Simulation summary

[r2SCAN] ZnGaON (space group Pca21): bulk modulus = 170 GPa
[r²SCAN+rVV10] tetragonal AgBiF4 (space group I4_1/amd): bulk modulus = 88 GPa